{"compound": "Fe3Ni3Pd2", "space_group": "Pmmm", "method": "r2SCAN", "C11 [GPa]": 250, "C12 [GPa]": 153, "C13 [GPa]": 159, "C22 [GPa]": 278, "C23 [GPa]": 152, "C33 [GPa]": 242}
{"compound": "tetragonal InCu2Lu2", "space_group": "P4/mbm", "method": "r2SCAN", "C11 [GPa]": 139, "C12 [GPa]": 58.7, "C13 [GPa]": 67.6, "C33 [GPa]": 113, "C44 [GPa]": 58.1, "C66 [GPa]": 40.3}